First-principles data

crystal & space group & theory & cell volume per atom [Å^3/atom] \\
\hline
Sc$_5$ZrNi$_6$ & Cmmm, No. 65 & r2SCAN & 16 \\
Al$_2$HfO$_5$ & Cmcm, No. 63 & HSEsol & 11 \\